Simulation summary

Formula	Space group	Functional	Result
rhombohedral CaRb2Se2O8	R-3m	HSE06	stiffness matrix element C33 69.27 GPa; stiffness matrix element C44 17.84 GPa; VRH Poisson's ratio 0.294; polycrystalline longitudinal elastic wave velocity v_l 4.028 km/s; aggregate shear-wave velocity V_S 2.176 km/s; Θ_D (elastic) 287.1 K
tetragonal Ir2LaGeSi	I4mm	PBEsol	stiffness matrix element C33 216.5 GPa; stiffness matrix element C44 103.7 GPa; free-carrier plasma energy averaged over all directions 3.965 eV; intraband plasma energy for polarisation parallel to the basal plane 3.192 eV; ħω_p,c 5.174 eV; ρ × λ (directional average) 17.84 10⁻¹⁶ Ω m²